[r²SCAN+rVV10] NpSr2Se4 in Pbam, no. 55: NN Np–Se separation = 2.77 Å, NN Sr–Se separation = 3.08 Å
[DFT-r2SCAN] Bi2CoY6 in P-62m, no. 189: maximum magnetic moment on an individual atom = 1.34 μB, magnetisation μ_0M = 0.16 T, Fermi-level spin polarization magnitude = 35 %
[DFT-HSE06] Cu2Si3 in P-3m1, no. 164: density of states within about 0.2 eV of the Fermi energy = 0.298 states/eV per atom
[DFT-r2SCAN] RaPtCm2O5 in P4/mbm: formation enthalpy = -2.8 eV atom⁻¹
[r²SCAN+rVV10, for the best-conducting or the mean polarisation] MgIn4N5 in I-4, wavelength: 633, thickness: 10: lowest plasmon excitation energy (polarization-averaged or polarized along the best-conducting direction) = 1.50 eV
[DFT-r2SCAN] Pt5NiTi6 in C2/m, no. 12: average Bader volume per Ti atom = 9.9 Å³, average Bader volume per Ni atom = 15.0 Å³, average Bader volume per Pt atom = 21.2 Å³
[DFT-r2SCAN] MoNa3N3 (11-1) in Cc, no. 9: surface formation energy = 0.8 J/m2
[DFT-r2SCAN] Sr2Rh4Sn3Sb in P-4m2: plasma energy = 3.49 eV, √⟨v_F²⟩ = 4.54 ×10⁵ m/s, product of electrical resistivity ρ and carrier mean free path λ = 19.8 ×10⁻¹⁶ Ω m², smallest intraband plasma frequency = 2.13 eV, ħω_p (max) = 4.01 eV, ρ_0λ along the best axis = 15.0 ×10⁻¹⁶ Ω m²